Calculated properties

At the r2SCAN level, WNi4 on top of Ge (001) shows an energy per unit interface area of 0.51 J m⁻².
According to HSE06, monoclinic Ca3Sr5Si4 (Pm) has a calculated smallest valence-to-conduction band separation at the same k-point of 0.84 eV and a bandgap calculated with spin–orbit coupling (SOC) of 0.83 eV.
At the PBEsol level, monoclinic GaAl3In2As4P2 (Cm) (under 3 GPa) shows a frequency of the lowest Γ-point optical mode (negative values denote imaginary frequencies) of 26.88 1/cm.
According to r2SCAN, wurtzite GeSi (P63mc) has a n (E ⊥ c) of 3.503 and a refractive index n_c (E ∥ c) of 3.643.